First-principles data

ordered Cd0.8Zn0.2S (I-4m2) | DFT (PBEsol) | minimum optical phonon frequency ω_min at the Γ point (imaginary modes negative) 42.38 cm^-1